Sc₂Fe₂B₂C (C2/m, monoclinic); DFT-r2SCAN; unit-cell volume 160.2 Å³; number of atoms in the cell 14
Y₂Mn₃P₄ (P3̄m1, trigonal); r2SCAN+rVV10; cell volume 361.1 Å³; number of formula units Z 2
manganese disulfide (MnS₂) (P1̄, triclinic); r2SCAN+D3(BJ); cell volume (12 atoms) 191.7 Å³
hcp Mg (P63/mmc); EAM (force field); unit cell volume 46.19 Å³; number of atoms in the cell 2; volume per atom 23.09 Å³
ScMoFeB₂ (Cmmm, orthorhombic); DFT-r2SCAN; unit-cell volume (20 atoms) 224.0 Å³
ZrTiFe₄ (F4̄3m, cubic); AM05 (remark: doubtful); unit cell volume (24 atoms) 312.6 Å³
B2 TiAu; DFT-r2SCAN; conventional cell volume 34.60 Å³; number of formula units Z 1
BeZnSe₂ (Pmc2₁, orthorhombic); DFT-HSE06; volume of the unit cell (8 atoms) 159.3 Å³